F on O's site next to interstitial H in β-Ga2O3 (space group C2/m) was studied in PBE0, where its pairing energy (F_{O}• + H_{i}• -> (F_{O}–H_{i})••, positive means attraction) equals -0.33 eV.
Substitutional gallium on the aluminum site paired with substitutional zinc on the aluminum site in alpha-aluminum(III) oxide (space group R-3c) was studied in PBE0, where its pairing energy (Ga_{Al}× + Zn_{Al}• -> (Ga_{Al}–Zn_{Al})•, positive means attraction) equals 0.06 eV, its pairing energy (Ga_{Al}× + Zn_{Al}× -> (Ga_{Al}–Zn_{Al})×, positive means attraction) equals 0.02 eV and its pairing energy (Ga_{Al}× + Zn_{Al}′ -> (Ga_{Al}–Zn_{Al})′, positive means attraction) equals 0.01 eV.
Substitutional tellurium on the antimony site paired with substitutional tellurium on the antimony site in zinc-blende gallium(III) antimonide was studied in r2SCAN, where its pairing energy (Te_{Sb}• + Te_{Sb}• -> (Te_{Sb}–Te_{Sb})••, positive means attraction) equals -0.21 eV.
Substitutional lanthanum on the hafnium site paired with substitutional silicon on the hafnium site in ferroelectric orthorhombic hafnium(IV) oxide was studied in r2SCAN (remark: some electrons of La_Hf–Si_Hf(-3) may be the host's own), where its pairing energy (La_{Hf}′ + Si_{Hf}′′ -> (La_{Hf}–Si_{Hf})′′′, positive means attraction) equals 0.15 eV.
Substitutional aluminum on the boron site paired with a boron-site vacancy in hexagonal boron nitride was studied in PBE0 (remark: Al_B–v_B(0) has rearranged away from the named sites; v_B can rearrange into a lower defect), where its pairing energy (Al_{B}× + V_{B}× -> (Al_{B}–V_{B})×, positive means attraction) equals 2.74 eV.
Within PBE0, substitutional nitrogen on the oxygen site paired with substitutional nitrogen on the oxygen site in α-quartz silicon(IV) oxide (space group P3_221) is found to have a pairing energy (N_{O}× + N_{O}• -> (N_{O}–N_{O})•, positive means attraction) of 2.23 eV, a pairing energy (N_{O}′ + N_{O}× -> (N_{O}–N_{O})′, positive means attraction) of 0.28 eV and a pairing energy (N_{O}′ + N_{O}′ -> (N_{O}–N_{O})′′, positive means attraction) of -0.84 eV.
Within HSE06, substitutional phosphorus on the germanium site paired with an oxygen-site vacancy in hexagonal germanium(IV) oxide (remark: P_Ge–v_O(+3) has rearranged away from the named sites; P_Ge–v_O(+3) may not be converged) is found to have a pairing energy (P_{Ge}• + V_{O}•• -> (P_{Ge}–V_{O})•••, positive means attraction) of -0.97 eV.
Substitutional scandium on the hafnium site paired with substitutional titanium on the hafnium site in ordered Hf0.5Zr0.5O2 (space group Pc) (an ordered alloy) was studied in r2SCAN (remark: the host may rearrange around Sc_Hf–Ti_Hf(+2); the host may rearrange around Sc_Hf(+1)), where its pairing energy (Sc_{Hf}• + Ti_{Hf}• -> (Sc_{Hf}–Ti_{Hf})••, positive means attraction) equals -0.03 eV.
Within HSE06, substitutional tin on the indium site paired with substitutional zinc on the indium site in cubic diindium trioxide is found to have a pairing energy (Sn_{In}• + Zn_{In}× -> (Sn_{In}–Zn_{In})•, positive means attraction) of 0.16 eV and a pairing energy (Sn_{In}• + Zn_{In}′ -> (Sn_{In}–Zn_{In})×, positive means attraction) of 0.47 eV.
A silicon-site vacancy paired with an interstitial oxygen atom in zinc-blende Si0.5Ge0.5 (space group F-43m) (an ordered alloy) was studied in r2SCAN (remark: v_Si–O_i(0) can rearrange into a lower defect), where its pairing energy (V_{Si}× + O_{i}× -> (V_{Si}–O_{i})×, positive means attraction) equals 1.12 eV.
Within HSE06, substitutional lithium on the zinc site paired with substitutional silicon on the gallium site in InGaZnO4 (indium gallium zinc oxide) (space group P2/m) (an ordered alloy) is found to have a pairing energy (Li_{Zn}× + Si_{Ga}• -> (Li_{Zn}–Si_{Ga})•, positive means attraction) of 0.24 eV and a pairing energy (Li_{Zn}′ + Si_{Ga}• -> (Li_{Zn}–Si_{Ga})×, positive means attraction) of 0.45 eV.
Within HSE06, a vacancy of Si next to interstitial O in diamond cubic Si (space group Fd-3m) (remark: the host may rearrange around v_Si(-2)) is found to have a pairing energy (n-type limit, EF = Ec, positive means attraction) of 1.59 eV.
Substitutional lanthanum on the hafnium site paired with an oxygen-site vacancy in zircon-type hafnium(IV) silicate was studied in HSE06 (remark: some electrons of v_O(-3) may be the host's own), where its pairing energy (n-type limit, EF = Ec, positive means attraction) equals -1.04 eV.
Substitutional aluminum on the zirconium site paired with an interstitial fluorine atom in baddeleyite (zirconium(IV) oxide) was studied in HSE06 (remark: Al_Zr–F_i(0) can rearrange into a lower defect; Al_Zr–F_i can rearrange into a lower defect; the host may rearrange around Al_Zr(+1); F_i(+1) can rearrange into a lower defect; F_i can rearrange into a lower defect), where its pairing energy (Fermi level at the host's own trapped hole's level, positive means attraction) equals 1.31 eV.
A vacancy of La next to a vacancy of O in hexagonal La2O3 (space group P-3m1) was studied in PBE0 (remark: v_La–v_O(-5) may not be converged), where its pairing energy (V_{La}′′′ + V_{O}′′ -> (V_{La}–V_{O})′′′′′, positive means attraction) equals -0.61 eV.
Within r2SCAN, substitutional nitrogen on the oxygen site paired with an oxygen-site vacancy in bixbyite yttrium sesquioxide (remark: N_O–v_O(+6) has rearranged away from the named sites; N_O–v_O(+6) may not be converged) is found to have a pairing energy (N_{O}•••• + V_{O}•• -> (N_{O}–V_{O})••••••, positive means attraction) of -2.21 eV.
Substitutional nitrogen on the carbon site paired with a silicon-site vacancy in 3C-carborundum was studied in r2SCAN (remark: v_Si can rearrange into a lower defect), where its pairing energy (N_{C}• + V_{Si}× -> (N_{C}–V_{Si})•, positive means attraction) equals 0.60 eV and its pairing energy (N_{C}• + V_{Si}′ -> (N_{C}–V_{Si})×, positive means attraction) equals 1.67 eV.
Substitutional oxygen on the phosphorus site paired with an indium-site vacancy in zinc-blende indium monophosphide was studied in HSE06 (remark: O_P–v_In(+2) can rearrange into a lower defect; O_P–v_In can rearrange into a lower defect; the host may rearrange around O_P–v_In(+2); v_In(0) can rearrange into a lower defect; the host may rearrange around v_In(0); v_In can rearrange into a lower defect), where its pairing energy (O_{P}• + V_{In}× + h⁺ -> (O_{P}–V_{In})••, positive means attraction) equals 1.30 eV.
Within HSE06, substitutional carbon on the sulfur site paired with substitutional nitrogen on the sulfur site in 2H-moly disulfide (space group P6_3/mmc) is found to have a pairing energy (C_{S}× + N_{S}′ -> (C_{S}–N_{S})′, positive means attraction) of 0.88 eV.
Within HSE06, a substitutional arsenic atom paired with a substitutional tin atom in diamond-cubic germanium (space group Fd-3m) is found to have a pairing energy (As_{Ge}• + Sn_{Ge}× -> (As_{Ge}–Sn_{Ge})•, positive means attraction) of 0.12 eV.
Substitutional gallium on the aluminum site paired with substitutional silicon on the aluminum site in w-aluminium nitride was studied in HSE06, where its pairing energy (p-type limit, EF = Ev, positive means attraction) equals 0.03 eV, its pairing energy (EF = Ev + Eg/2, positive means attraction) equals 0.03 eV, its pairing energy (n-type limit, EF = Ec, positive means attraction) equals 0.27 eV and its pairing energy (neutral defects, positive means attraction) equals 0.03 eV.
Substitutional phosphorus on the selenium site paired with substitutional rhenium on the tungsten site in 2H-tungsten(IV) selenide (space group P6_3/mmc) was studied in HSE06 (remark: the donor level of Re_W is probably too deep), where its pairing energy (P_{Se}′ + Re_{W}• -> (P_{Se}–Re_{W})×, positive means attraction) equals 0.63 eV.
Within HSE06, an oxygen divacancy in wurtzite zinc monoxide (remark: v_O–v_O(+4) may not be converged) is found to have a pairing energy (V_{O}•• + V_{O}•• -> (V_{O}–V_{O})••••, positive means attraction) of -1.50 eV.
Within r2SCAN, substitutional aluminum on the silicon site paired with a silicon antisite on the nitrogen site in β-trisilicon tetranitride is found to have a pairing energy (Al_{Si}× + Si_{N}•• -> (Al_{Si}–Si_{N})••, positive means attraction) of 2.38 eV, a pairing energy (Al_{Si}′ + Si_{N}• -> (Al_{Si}–Si_{N})×, positive means attraction) of -0.09 eV and a pairing energy (Al_{Si}′ + Si_{N}′ -> (Al_{Si}–Si_{N})′′, positive means attraction) of -1.03 eV.